With r2SCAN meta-GGA, we obtain for Rh2GeSb (space group Pmn21) an energy above hull of 17 meV/atom, a cohesive energy of 4.88 eV/atom, a states at Fermi level of 0.15 per eV per atom, an unenhanced Sommerfeld coefficient of 1.44 mJ/(mol K²), a density of 9.83 g/cm³ and a formation energy with spin-orbit coupling of -0.546 eV/atom.

Calculations on K2AgCl3F (space group Immm) with r2SCAN+rVV10 yield an energy above hull of 39 meV/atom, a cohesive energy of 3.16 eV/atom, a states at Fermi level of 0.34 per eV per atom, an unenhanced Sommerfeld coefficient of 5.60 mJ/(mol K²) and a density of 3.05 g/cm³.

With r2SCAN meta-GGA, we obtain for CrLi₂S₄Zr (space group P2/m, no. 10) an energy above hull of 39 meV/atom, a cohesive energy of 4.52 eV/atom, a states at Fermi level of 0.37 per eV per atom, an unenhanced Sommerfeld coefficient of 7.04 mJ/(mol K²) and a density of 3.43 g/cm³.

Calculations on Al₄Au₄Ca₃ (space group I4̄3m, no. 217) with r2SCAN meta-GGA yield an energy above hull of 52 meV/atom, a cohesive energy of 3.80 eV/atom, a states at Fermi level of 0.67 per eV per atom, an unenhanced Sommerfeld coefficient of 17.3 mJ/(mol K²), a density of 6.98 g/cm³ and a formation energy with spin-orbit coupling of -0.713 eV/atom.

Calculations on La2MgAlO6 (space group R-3) with r2SCAN meta-GGA yield an energy above hull of 89 meV/atom, a cohesive energy of 6.28 eV/atom, a states at Fermi level of 0.37 per eV per atom, an unenhanced Sommerfeld coefficient of 8.6 mJ/(mol K²) and a density of 6.09 g/cm³.

With r2SCAN meta-GGA, we obtain for AgNZr₃ (space group Pm3̄m, no. 221) an energy above hull of 55 meV/atom, a cohesive energy of 5.78 eV/atom, a states at Fermi level of 0.51 per eV per atom, an unenhanced Sommerfeld coefficient of 6.00 mJ/(mol K²) and a density of 7.37 g/cm³.

With r2SCAN meta-GGA, we obtain for Y5Ag2Si2 (space group Cmce) an energy above hull of 56 meV/atom, a cohesive energy of 4.50 eV/atom, a states at Fermi level of 0.72 per eV per atom, an unenhanced Sommerfeld coefficient of 15.39 mJ/(mol K²) and a density of 5.39 g/cm³.

Calculations on Pa₇Tl (space group Fm3̄m, no. 225) with r2SCAN meta-GGA yield an energy above hull of 10 meV/atom, a cohesive energy of 5.83 eV/atom, a states at Fermi level of 1.65 per eV per atom, an unenhanced Sommerfeld coefficient of 31.12 mJ/(mol K²), a density of 15.33 g/cm³ and a formation energy with spin-orbit coupling of -0.002 eV/atom.